Calculated properties

r2SCAN meta-GGA run on HgTe in #216 finished: conventional cell volume = 284.7 Å³, number of atoms in the cell = 8, volume per atom = 35.59 Å³
GFN1-xTB (tight binding) run on Al₄NPAs₂ in #115 finished: conventional cell volume = 149.7 Å³, number of formula units Z = 1, volume per atom = 18.71 Å³
r2SCAN meta-GGA run on SnGeSi₆ in #25 finished: conventional cell volume = 176.4 Å³, number of formula units Z = 1
DFT-LDA run on InAl₃PAs₃ in #25 finished: conventional cell volume = 182.9 Å³, number of formula units Z = 1
DFT (PBE) run on Zr4CN3 in R-3m finished: conventional cell volume (hexagonal axes) = 296.8 Å³, number of atoms in the cell = 24
r2SCAN meta-GGA run on PrY₃V₄O₁₆ in #21 finished: conventional cell volume (Z = 2) = 657.1 Å³
SCAN run on SrGeCl6 in Fm-3m finished: conventional cell volume = 1101 Å³, number of formula units Z = 4
SCAN run on MgTe in #216 finished: conventional cell volume (8 atoms) = 268.5 Å³, volume per atom = 33.56 Å³